First-principles data

Ba2ZnS3 [Pnma] (temperature: 300) was studied in PBEsol, where its κ_L in the highest-conductivity direction (BTE, PBEsol, 300 K) equals 2.31 W/m-K, its directionally averaged isotopically pure lattice thermal conductivity κ_lat at 300 K from the Boltzmann transport equation with the PBEsol functional equals 1.95 W/m-K, its four-phonon scattering fraction for heat-carrying phonons at 300 K (BTE, PBEsol) equals 4.8 %, its MFP above which phonons contribute half of κ_L at 300 K from the Boltzmann transport equation with PBEsol equals 26.5 nm, its phonon thermal conductivity in the a direction at 300 K from the BTE with PBEsol force constants equals 1.88 W/m-K and its κ_ph,b (300 K, PBEsol BTE) equals 2.31 W/m-K.